Computed values

Q: What does r2SCAN+rVV10 give for C5HBrClN3S (No. 14)?
A: The electric field gradient Vzz at Cl is 34.6 ×10²¹ V/m², the EFG asymmetry (Cl) is 0.18, the magnitude of the Cl quadrupole coupling constant is 68.4 MHz and the frequency of the uppermost Cl NQR line is 34.4 MHz.

Q: What does r2SCAN+rVV10 give for Cu(001) on Si-ended RuSi(111) (caesium chloride structure)?
A: The interface separation energy is 2.95 J/m^2, the work of adhesion Wad (at most 2γ_metal) is 2.95 J/m^2, the Young–Dupré contact angle is 63 deg and the equilibrium interfacial distance d0 is 1.65 Å.

Q: What does r²SCAN give for LaZrGa (No. 129)?
A: The Néel temperature is 134 K, the mean-field transition temperature TMF is 177 K, the width of the magnon spectrum is 321 meV and the maximum magnon velocity is 40 km/s.

Task: estimate the r²SCAN result for Ta3Co16 (No. 146).
Answer: heat of formation 0.0 eV atom⁻¹

Q: What does r²SCAN give for CaAgGa3 (No. 63)?
A: The heat of formation is -0.4 eV atom⁻¹.

Task: estimate the r²SCAN result for BaFe2C2 (No. 139) (-3% biaxial strain in the (001) plane).
Answer: density of electronic states g(E) within roughly 0.2 eV on either side of the Fermi level 0.852 states/eV per atom, strain energy 27.05 meV/atom and mean in-plane stress (negative in compression) -10.29 GPa

Task: estimate the r2SCAN+rVV10 result for Tl3USe4 (No. 13).
Answer: first-neighbor distance r(U–Se) 2.69 Å and first-neighbor distance r(Tl–Se) 3.14 Å

Task: estimate the PBE0 result for Al(Zr)-La(Hf) in hafnium zirconate (No. 7) (an ordered alloy) (remark: the host may rearrange around Al_Zr–La_Hf(+2); the host may rearrange around Al_Zr(+1); the host may rearrange around La_Hf(+1)).
Answer: Eb ((Al(Zr)–La(Hf)) (q = +2) formed from Al(Zr) (q = +1) + La(Hf) (q = +1), > 0 is attractive) 1.33 eV